hexagonal TiNb3C2N2 in P-6m2, No. 187 was studied in r2SCAN, where its cell volume V (Z = 1) equals 85.28 Å³. monoclinic C22Br14 in C2/m, No. 12 was studied in rVV10, where its unit-cell volume (72 atoms) equals 1421 Å³ and its volume per atom equals 19.74 Å³. Within rev-vdW-DF2, orthorhombic H2SeO4 in P212121, No. 19 is found to have a volume of the conventional unit cell of 316.0 Å³ and a number of atoms in the cell of 28. γ′-AlPt3 was studied in SevenNet-0 (machine-learned potential), where its unit-cell volume (4 atoms) equals 60.44 Å³. rhombohedral WNbV2C3 in R3m, No. 160 was studied in MACE-MPA-0 (machine-learned potential), where its cell volume V (hexagonal axes, Z = 3) equals 230.2 Å³. Within HSE06, La2GaAl2Sn in Amm2 is found to have a cell volume V (Z = 2) of 307.0 Å³ and a volume per atom of 25.58 Å³. Within PET-OMat-S (machine-learned potential), trigonal TlMgAlCl6 in P312, No. 149 is found to have a volume of the unit cell (9 atoms) of 254.4 Å³ and a volume per atom of 28.27 Å³. monoclinic Ge3Sn3N8 in Cc, No. 9 was studied in r2SCAN, where its unit cell volume (56 atoms) equals 807.7 Å³. Within PBE, orthorhombic SrRu2FeSn6 in Cmcm, No. 63 is found to have a conventional cell volume (40 atoms) of 925.2 Å³. Within MACE-MPA-0 (machine-learned potential), TlAs2 in P6/mmm is found to have a unit cell volume of 70.87 Å³ and a number of atoms in the cell of 3. rhombohedral Zn5S2Se2Te in R3m, No. 160 was studied in PBE, where its conventional cell volume (hexagonal axes, 30 atoms) equals 699.8 Å³ and its volume per atom equals 23.33 Å³. orthorhombic FeB (iron monoboride) in Cmcm, No. 63 was studied in HSE06 (remark: doubtful), where its volume of the unit cell equals 68.14 Å³ and its number of formula units Z equals 4. tetragonal AgBiOTe in P4/nmm, No. 129 was studied in HSE06, where its conventional cell volume (8 atoms) equals 168.6 Å³ and its volume per atom equals 21.07 Å³. tetragonal Y5AuZn2 in I4/mcm, No. 140 was studied in r2SCAN, where its conventional cell volume (Z = 4) equals 819.5 Å³ and its volume per atom equals 25.61 Å³. rhombohedral Lu2CS in R-3m, No. 166 was studied in PBEsol, where its volume of the unit cell (hexagonal axes, 12 atoms) equals 201.9 Å³. monoclinic HfZr3Ga4 in Cm, No. 8 was studied in r2SCAN, where its unit cell volume equals 304.6 Å³ and its number of atoms in the cell equals 16. Within r2SCANh, monoclinic lithium metazirconate is found to have a unit cell volume (Z = 4) of 241.2 Å³. Within r2SCAN+U, rhombohedral CoAl2CrO6 in R3, No. 146 is found to have a cell volume V (hexagonal axes, Z = 3) of 265.8 Å³. tetragonal Pb2HfTiO6 in P4mm, No. 99 was studied in LDA+U, where its volume of the conventional unit cell (10 atoms) equals 128.9 Å³. trigonal In2GaTe2Se in P3m1, No. 156 was studied in PBEsol, where its unit cell volume equals 157.0 Å³ and its number of atoms in the cell equals 6. Within RPBE, rhombohedral Cu2ClI in R-3m, No. 166 is found to have a unit-cell volume (hexagonal axes) of 262.2 Å³ and a number of atoms in the cell of 12. C16H12F3N3O3S in P-1 was studied in r2SCAN+rVV10, where its unit cell volume (Z = 2) equals 747.8 Å³ and its volume per atom equals 9.840 Å³. orthorhombic PbMgSSe in Pmm2, No. 25 was studied in PET-MAD-S 1.6 (machine-learned potential), where its cell volume (4 atoms) equals 104.6 Å³ and its volume per atom equals 26.14 Å³. trigonal Co2Al2Ge in P-3m1, No. 164 was studied in HSE12, where its unit-cell volume (5 atoms) equals 64.57 Å³. Within PBE, tetragonal SrNi2Ge2 in I4/mmm, No. 139 is found to have a unit cell volume (10 atoms) of 181.6 Å³ and a volume per atom of 18.16 Å³. SrPbS2 in P4/mmm was studied in r2SCAN+rVV10, where its cell volume V equals 106.8 Å³ and its number of formula units Z equals 1. full-Heusler Co2ZrGa was studied in r2SCAN, where its unit cell volume (Z = 4) equals 223.2 Å³. tetragonal InNi3 in I4/mmm, No. 139 was studied in PBEsol, where its volume of the conventional unit cell equals 99.83 Å³ and its number of atoms in the cell equals 8. Within LDA, trigonal In2GaSb3 in P3m1, No. 156 is found to have a conventional cell volume of 375.9 Å³ and a number of atoms in the cell of 12. tetragonal Y12AlSn3 in P4/mmm, No. 123 was studied in r2SCAN, where its unit cell volume (Z = 1) equals 448.3 Å³ and its volume per atom equals 28.02 Å³. tetragonal ZrCu6Al in P4/mmm, No. 123 was studied in r2SCAN, where its unit cell volume equals 106.8 Å³, its number of atoms in the cell equals 8 and its volume per atom equals 13.35 Å³. Within r2SCAN-L, Zr6RuInSi in P-6 is found to have a cell volume V (Z = 1) of 188.2 Å³ and a volume per atom of 20.91 Å³.